Simulation summary

According to rev-vdW-DF2, Cu2PbSnSe5 in P3m1 has a volume of the unit cell (9 atoms) of 201.2 Å³.
According to DFT-r2SCAN, tetragonal MgGa in I4<sub>1</sub>/a, no. 88 has a volume of the unit cell (Z = 16) of 607.0 Å³.
According to DFT-r2SCAN, Ta2Al3Co3 in C222 (remark: doubtful) has a volume of the unit cell (Z = 2) of 222.9 Å³.
At the DFT-PBE level, tetragonal Zn<sub>5</sub>S<sub>2</sub>Se<sub>2</sub>Te in I-4m2, no. 119 shows a volume of the unit cell of 465.4 Å³ and a number of atoms in the cell of 20.
According to DFT-r2SCAN, orthorhombic SrNi<sub>2</sub>Sn in Pmma, no. 51 has a volume of the unit cell of 162.2 Å³ and a number of formula units Z of 2.
At the PBE+D3(BJ) level, hexagonal WTiSe<sub>2</sub>Te<sub>2</sub> in P-6m2, no. 187 shows a volume of the unit cell of 134.7 Å³ and a number of atoms in the cell of 6.
According to DFT-PBEsol, CuAl3Se in R-3m has a volume of the unit cell (hexagonal axes, 30 atoms) of 568.8 Å³ and a volume per atom of 18.96 Å³.
At the DFT (LDA) level, ScAlRh2 in P4/mmm shows a volume of the unit cell of 56.68 Å³ and a number of atoms in the cell of 4.
At the DFT-r2SCAN level, YScCu2O4 in P-3m1 shows a volume of the unit cell of 112.3 Å³ and a number of atoms in the cell of 8.
According to DFT-r2SCAN, orthorhombic MgNiF<sub>4</sub> in Cmmm, no. 65 has a volume of the unit cell of 131.5 Å³ and a number of formula units Z of 2.
At the DFT-PBEsol level, tetragonal ZrWO<sub>5</sub> in I4mm, no. 107 shows a volume of the unit cell (14 atoms) of 273.5 Å³.
At the r2SCAN+D3(BJ) level, rhombohedral titanium(IV) telluride (TiTe<sub>2</sub>) in R3m, no. 160 shows a volume of the unit cell (hexagonal axes) of 248.0 Å³ and a number of formula units Z of 3.